Simulation summary

crystal	symmetry	theory	high-frequency dielectric constant	lattice contribution to the permittivity ε_latt	index of refraction	birefringence Δn	reflectivity below the band gap	electronic contribution to the polarizability [Å³ per formula unit]
monoclinic InSbSe	Pm	r²SCAN and r²SCAN+rVV10	7.80	2.02	2.79	0.403	0.223	16.6